First-principles data

| compound | symmetry | case | theory | remark | result |
|---|---|---|---|---|---|
| indium arsenide (InAs) | - | In-site Li | hybrid DFT (HSE06) | further charges may be stable | (0/1-) defect level above the top of the valence band 0.02 eV; (0/1-) defect level below the bottom of the conduction band 0.40 eV; (1-/2-) defect level above the top of the valence band 0.09 eV; (1-/2-) defect level below the bottom of the conduction band 0.34 eV |
| AgZnPS₄ | #33 | S-site F, site 4a: 0.17 0.95 0.85 | hybrid DFT (HSE06) | - | (1+/1-) defect level above the top of the valence band 2.02 eV; (1+/1-) defect level below the bottom of the conduction band 1.37 eV |
| ordered Hf₀.₅Zr₀.₅O₂ | #7 | Zr-site Al, ordered alloy | hybrid DFT (HSE06) | - | (0/1-) defect level above the top of the valence band 1.02 eV; (0/1-) defect level below the bottom of the conduction band 4.56 eV |
| ZnBe₂Se₃ | #9 | Zn-site Li | DD-RSH-CAM | - | (0/1-) defect level above the top of the valence band 0.10 eV; (0/1-) defect level below the bottom of the conduction band 3.88 eV |